Simulation summary

We ran rVV10 on Bi2Sb4S3Te6 (#8) and found that its volume is 31.9 Å³ per atom.
When chalcopyrite ZnSnAs2 is calculated with r2SCAN+rVV10, the specific heat at 300 K is 0.284 J/(g K).
When p-type carriers in Sr4Ta2O9 (strontium tantalum oxide) (#176) is calculated with HSE06+SOC (remark: The holes are so heavy that they may hop rather than move in bands, which the calculation assumes), the Seebeck coefficient at 600 K (doping 1e+18 per cm³) is 800 μV/K, the Seebeck coefficient at 600 K (doping 1e+19 per cm³) is 602 μV/K, the Seebeck coefficient at 600 K (doping 1e+20 per cm³) is 403 μV/K and the Seebeck coefficient at 600 K (doping 1e+21 per cm³) is 204 μV/K.
We ran r2SCAN+rVV10 on YCBr (#12) and found that its mean Bader basin volume (Y) is 14.4 Å³, its mean Bader basin volume (C) is 14.5 Å³ and its mean Bader basin volume (Br) is 35.5 Å³.
We ran r2SCAN on Na3CeMn2Se6 (sodium cerium manganese selenide) (#12) and found that its electrons per atom (filled shells, Ce 5d) is 2.1, its electrons per atom (filled shells, Ce 4f) is 1.1, its band centre from the Fermi level (filled shells, Ce 4f) is -1.13 eV, its electrons per atom (filled shells, Mn 3d) is 5.3, its band centre from the Fermi level (filled shells, Mn 3d) is -3.25 eV and its electrons per atom (filled shells, Se 4p) is 4.9.
We ran r2SCAN+rVV10 with HSE06 band edges on chlorine incorporated on the selenium sublattice in CuAlP2Se6 (#146) (9b position, fractional coordinates 0.01, 0.35, 0.15) and found that its unpaired electrons (charge +1) is 0.00, its unpaired electrons (charge 0) is 1 and its unpaired electrons (charge -1) is 0.00.
When C6H16Cl2N12O (#36) is calculated with r2SCAN+rVV10, the electron effective mass is 3.00 electron masses.
We ran HSE06+SOC on conduction-band electrons in scheelite-type SrMoO4 (#88) and found that its Seebeck coefficient at 900 K (doping 1e+18 per cm³) is -782 μV/K, its Seebeck coefficient at 900 K (doping 1e+19 per cm³) is -584 μV/K, its Seebeck coefficient at 900 K (doping 1e+20 per cm³) is -387 μV/K and its Seebeck coefficient at 900 K (doping 1e+21 per cm³) is -200 μV/K.
When CuTe5 (copper telluride) (#65) is calculated with vdW-DF3-opt2, the density of states within about 0.2 eV of the Fermi level is 0.357 states/eV per atom.
When intermetallic YbAuIn (#189) is calculated with r2SCAN, the unscreened plasma energy of free electrons is 3.59 eV, the least unscreened plasma energy over polarisations is 3.14 eV, the lowest plasmon is 12.31 eV, the plasmonic quality −ε1/ε2 at 633 nm is 0.35, the sunlight absorbed by an opaque piece is 37 % and the daylight through a 10 nm film is 25 %.
When MgAuSb (magnesium gold antimonide) (#216) (-1% biaxial strain parallel to (001)) is calculated with PBEsol, the lowest optical phonon at the zone centre (negative if imaginary) is 125.7 cm⁻¹.
We ran r2SCAN on intermetallic La2YGa2 (#127) and found that its formation energy is -0.58 eV per atom.
When NaLuCu2P2 (sodium lutetium copper phosphide) (#164) is calculated with r2SCAN, the plasma frequency is 2.38 eV, the rms Fermi velocity is 5.85 ×10⁵ m/s, the resistivity times mean free path is 54.0 ×10⁻¹⁶ Ω m², the lowest plasma frequency is 1.46 eV, the highest plasma frequency is 2.72 eV and the resistivity times mean free path along best axis is 44.0 ×10⁻¹⁶ Ω m².
We ran HSE06 on BeHg2Zn2Se5 (beryllium mercury zinc selenide) (#119) and found that its formation energy is -0.62 eV per atom.
We ran r2SCAN+rVV10 with HSE06 band edges on iron incorporated on the niobium sublattice in KCu2NbSe4 (potassium copper niobium selenide) (#40) and found that its zero phonon line (electron capture at charge 0) is 1.31 eV, its relaxation energy (electron capture at charge 0) is 0.23 eV, its mean phonon energy (electron capture at charge 0) is 21 meV, its lower bound on the Huang Rhys factor (electron capture at charge 0) is 11.0, its classical barrier to nonradiative capture (electron capture at charge 0) is 1.29 eV and its emission peak if radiative (electron capture at charge 0) is 1.09 eV.
We ran HSE06 on Sr2GaBiO6 (strontium gallium bismuth oxide) (#12) (remark: doubtful: it includes the strain energy of another functional's geometry) and found that its formation energy is -2.02 eV per atom.
When Sb2SeS2 (R-3m) is calculated with r2SCAN+rVV10 (remark: without LO-TO splitting), the highest zone-center phonon is 280 cm⁻¹.
We ran r2SCAN on FePd2Te2 (iron palladium telluride) (#72) and found that its volume is 22.0 Å³ per atom.
We ran HSE06+SOC on cubic perovskite CsYbF3 and found that its undoped carriers of each sign (900 K) is 4e+17 per cm³.
When non-crystalline hafnium silicon zirconium oxide (Si/(Hf+Si+Zr) = 0.3, Zr/(Hf+Si+Zr) = 0.11) is calculated with r2SCAN+rVV10 (remark: a learned potential made the glass; this method failed its lab check; its conductivities tend to be low), the Allen-Feldman thermal conductivity (600 K) is 0.838 W/(m K).
We ran r2SCAN+D3(BJ)-ATM+SOC on the (010) face of intermetallic FrNa2Bi (#59) (7.6 Å thin film) and found that its surface ionization energy is 2.42 eV.
When a chemically disordered alloy of Hf0.125Zr0.875SiO4 (#141) is calculated with r2SCAN, the mean nearest neighbour distances (Hf–O) is 2.19 Å and the mean nearest neighbour distances (Zr–O) is 2.21 Å.
We ran HSE06 on a neutral silicon-site vacancy (site 3 of 3) in ordered Ge0.4Si0.6 (#119) (Ge-rich environment, 30 atoms per supercell) (remark: doubtful: it includes the strain energy of another functional's geometry) and found that its formation energy is 3.83 eV.
We ran r2SCAN on intermetallic Sr5Au2In (#140) and found that its permittivity at 633 nm (ε1) is -6.8 and its permittivity at 633 nm (ε2) is 12.
When LiYSe2 (lithium yttrium selenide) (#141) (in the LiYS2 lattice) is calculated with HSE06 (remark: without LO-TO splitting), the highest zone-center phonon is 259 cm⁻¹.
We ran HSE06+SOC on p-type carriers in ordered Ba0.5Sr1.5CaMoO6 (#160) and found that its Seebeck coefficient at 900 K (doping 1e+18 per cm³) is 838 μV/K, its Seebeck coefficient at 900 K (doping 1e+19 per cm³) is 639 μV/K, its Seebeck coefficient at 900 K (doping 1e+20 per cm³) is 441 μV/K and its Seebeck coefficient at 900 K (doping 1e+21 per cm³) is 243 μV/K.
We ran HSE06 on tellurium incorporated on the arsenic sublattice paired with tellurium incorporated on the arsenic sublattice in zinc-blende AlAs and found that its binding energy (positive if they attract) (Te_As(+1) + Te_As(+1) → Te_As–Te_As(+2)) is -0.36 eV.
We ran r2SCAN on intermetallic HfNb15 (#221) and found that its shear modulus is 23.1 GPa, its Young's modulus is 66.4 GPa, its Poisson ratio is 0.43, its density is 8.93 g/cm³, its hydrostatic bulk modulus is 168 GPa and its universal anisotropy index is 3.0.
We ran r2SCAN+U on BaCuCrF7 (barium copper chromium fluoride) (#9) and found that its other spins edge below the valence band top is 0.70 eV and its other spins edge above the conduction band bottom is 2.09 eV.
When Mn2As7P (P1) is calculated with HSE06, the formation energy is 0.13 eV per atom.
We ran r2SCAN+DMFT at 600 K on Ti8ON7 (#225) and found that its magnetic ions' share of the states at the poorer edge of the gap by DMFT, taken as 0 if there is no gap or a wide band sets it is 0.00 %.
We ran HSE06+SOC on p-type carriers in Ba(OH)2·3H2O (#62) (remark: The holes are so heavy that they may hop rather than move in bands, which the calculation assumes) and found that its Seebeck coefficient at 300 K (doping 1e+18 per cm³) is 739 μV/K, its Seebeck coefficient at 300 K (doping 1e+19 per cm³) is 541 μV/K, its Seebeck coefficient at 300 K (doping 1e+20 per cm³) is 344 μV/K and its Seebeck coefficient at 300 K (doping 1e+21 per cm³) is 157 μV/K.